Calculated properties

According to r²SCAN and r²SCAN+rVV10, Pd₂SnO₆ [C2/m] has a highest longitudinal-optic (LO) polar mode frequency of 634 cm-1. At the r²SCAN level, Sr₃P₆O₆N₈ [P3̄] shows a highest longitudinal-optic (LO) polar mode frequency of 1273 cm-1. At the r²SCAN level, kyanite-type Al₂GeO₅ shows a highest longitudinal-optic (LO) polar mode frequency of 936 cm-1. At the r²SCAN level, MnAlSi [Pnma] shows a highest longitudinal-optic (LO) polar mode frequency of 520 cm-1. At the r²SCAN and r²SCAN+rVV10 level, chalcopyrite-ordered GaSb₀.₅As₀.₅ shows a highest longitudinal-optic (LO) polar mode frequency of 270 cm-1. At the r²SCAN+U and HSE06 level, VSiF6 [R-3] shows a highest longitudinal-optic (LO) polar mode frequency of 855 cm-1. At the r²SCAN and r²SCAN+rVV10 level, NaAlI4 [Pnma] shows a highest longitudinal-optic (LO) polar mode frequency of 367 cm-1. At the r²SCAN and r²SCAN+rVV10 level, Cu₃TaTe₃Se [R3m] shows a highest longitudinal-optic (LO) polar mode frequency of 272 cm-1.